Formula, Symmetry, Functional, Resistivity at 300 K of a square wire 8 nm wide [μΩ cm]
rammelsbergite (NiAs2), -, PBEsol, 26.9
Hf2B2C, R-3m, PBEsol, 31.9
Nb5N6, P6_3/mcm, PBEsol, 101.2